Calculated properties

Within r2SCAN+rVV10, TiP2S8 (P-4n2) (evaluated at temperature T = 600 K) is found to have a phonon frequency below which 50% of the heat is carried for a grain size of 100 nm of 40 cm-1 and a phonon frequency below which 90% of the heat is carried for a grain size of 100 nm of 90 cm-1.
Within r2SCAN+U, stibivanite (VSb2O5) (C2/c) (at 300 K) is found to have a phonon frequency below which 50% of the heat is carried for a grain size of 100 nm of 61 cm-1 and a phonon frequency below which 90% of the heat is carried for a grain size of 100 nm of 333 cm-1.
Within r2SCAN meta-GGA, Mo2C (P-31m) (evaluated at temperature T = 600 K) is found to have a phonon frequency below which 50% of the heat is carried for a grain size of 100 nm of 114 cm-1 and a phonon frequency below which 90% of the heat is carried for a grain size of 100 nm of 227 cm-1.
BiScO3 (R-3) (evaluated at temperature T = 300 K) was studied in r2SCAN meta-GGA, where its phonon frequency below which 50% of the heat is carried for a grain size of 100 nm equals 63 cm-1 and its phonon frequency below which 90% of the heat is carried for a grain size of 100 nm equals 325 cm-1.
Ca6Bi2AsP (P21/c) (at 300 K) was studied in r2SCAN+rVV10, where its phonon frequency below which 50% of the heat is carried for a grain size of 100 nm equals 57 cm-1 and its phonon frequency below which 90% of the heat is carried for a grain size of 100 nm equals 210 cm-1.
NaBaBi (P-62m) (at 600 K) was studied in r2SCAN+rVV10, where its phonon frequency below which 50% of the heat is carried for a grain size of 100 nm equals 40 cm-1 and its phonon frequency below which 90% of the heat is carried for a grain size of 100 nm equals 63 cm-1.
Within r2SCAN meta-GGA, CdGaPS (R3m) (at 600 K) is found to have a phonon frequency below which 50% of the heat is carried for a grain size of 100 nm of 71 cm-1 and a phonon frequency below which 90% of the heat is carried for a grain size of 100 nm of 130 cm-1.
Rb2CuVS4 (Fddd) (evaluated at temperature T = 300 K) was studied in r2SCAN+rVV10, where its phonon frequency below which 50% of the heat is carried for a grain size of 100 nm equals 47 cm-1 and its phonon frequency below which 90% of the heat is carried for a grain size of 100 nm equals 153 cm-1.
Within r2SCAN+rVV10, BiAuO2 (P21/m) (evaluated at temperature T = 600 K) is found to have a phonon frequency below which 50% of the heat is carried for a grain size of 100 nm of 41 cm-1 and a phonon frequency below which 90% of the heat is carried for a grain size of 100 nm of 225 cm-1.
Within r2SCAN+rVV10, CuSeO3 (P21/c) (at 300 K) is found to have a phonon frequency below which 50% of the heat is carried for a grain size of 100 nm of 60 cm-1 and a phonon frequency below which 90% of the heat is carried for a grain size of 100 nm of 192 cm-1.
BaCaMgSbP (Cmc21) (evaluated at temperature T = 600 K) was studied in r2SCAN+rVV10, where its phonon frequency below which 50% of the heat is carried for a grain size of 100 nm equals 48 cm-1 and its phonon frequency below which 90% of the heat is carried for a grain size of 100 nm equals 171 cm-1.
Within r2SCAN meta-GGA, Mg2InSbN4 (Pmn21) (evaluated at temperature T = 600 K) is found to have a phonon frequency below which 50% of the heat is carried for a grain size of 100 nm of 94 cm-1 and a phonon frequency below which 90% of the heat is carried for a grain size of 100 nm of 255 cm-1.